Calculated properties

We ran SG4 on orthorhombic SnTeSe (space group Pmn21) and found that its unit cell volume is 175.8 Å³ and its number of atoms in the cell is 6.

We ran r2SCAN+rVV10 on trigonal Hf2BCl2 (space group P-3m1) and found that its unit cell volume (5 atoms) is 93.05 Å³.

We ran PBEsol on orthorhombic CoNiPAs (space group Pmm2) and found that its unit cell volume is 101.5 Å³ and its number of atoms in the cell is 8.

When monoclinic Ra2Cu2NpSe5 (space group C2/m) is calculated with r2SCAN+rVV10, the unit cell volume is 537.0 Å³ and the number of formula units Z is 2.